r²SCAN predicts that SnTi$_{7}$Cd$_{5}$O$_{20}$ in P1 has a M$_{tot}$ of 0.00 μB per formula unit.
GGA-PBEsol gives GdF3 in P63/m a net moment of 7.0 μB/formula unit.